CdSnMgO3 (Pmm2) by DFT-r2SCAN → unit cell volume 207.6 Å³, number of formula units Z 2
Ba₄SnGe₃O₁₂ (P1) by DFT-r2SCAN → unit cell volume 347.9 Å³, number of atoms in the cell 20
A15 Mo₃Ga (Pm3̄n) by DFT-PBEsol → unit cell volume (Z = 2) 118.5 Å³
CaAl4O7 (C2/c) by HSEsol → unit cell volume (48 atoms) 585.6 Å³
GaP (gallium(III) phosphide) (Pa3̄) by DFT-PBEsol → unit cell volume (16 atoms) 299.5 Å³, volume per atom 18.72 Å³
ordered BeTe₀.₆Se₀.₄ (I4̄m2) by DFT-r2SCAN → unit cell volume (20 atoms) 409.6 Å³
SrCaTi2O6 (I4mm) by DFT-PBEsol → unit cell volume 235.2 Å³, number of formula units Z 2, volume per atom 11.76 Å³
FeCo₂Mg₄ (I4/mmm) by MACE-MPA-0 (machine-learned potential) → unit cell volume 232.1 Å³, number of atoms in the cell 14
PtGaAl₂ (Cmcm) by DFT-PBEsol → unit cell volume (16 atoms) 261.8 Å³
RbIrBiO6 (P312) by DFT-PBEsol (remark: doubtful) → unit cell volume (Z = 1) 161.4 Å³, volume per atom 17.93 Å³
Li₂GeF₆ (lithium hexafluorogermanate) (R3) by DFT-r2SCAN → unit cell volume (hexagonal axes, Z = 3) 284.0 Å³
ZnHg₂STe₂ (P3m1) by Stillinger-Weber (force field) → unit cell volume (Z = 1) 172.6 Å³
In₂GaAlP₄ (Cm) by PET-MAD-S 1.6+D3(BJ) (machine-learned potential) → unit cell volume 360.5 Å³, number of atoms in the cell 16
Rb₃Br₂Cl (Cmcm) by DFT (LDA) → unit cell volume 826.0 Å³, number of formula units Z 4
SiTe₂ (silicon ditelluride) (I4̄2d) by DFT-r2SCAN → unit cell volume 415.1 Å³, number of atoms in the cell 12
Au6In2Bi (C2/m) by r2SCAN+SOC → unit cell volume 364.4 Å³, number of atoms in the cell 18, volume per atom 20.24 Å³